First-principles data

With r²SCAN+rVV10, we obtain for triclinic C<sub>11</sub>H<sub>13</sub>NO<sub>3</sub> [#2] an enthalpy of formation of -0.3 eV per atom.

With r²SCAN, we obtain for monoclinic Mo<sub>2</sub>V<sub>6</sub>Nb [#12] an enthalpy of formation of 0.0 eV per atom.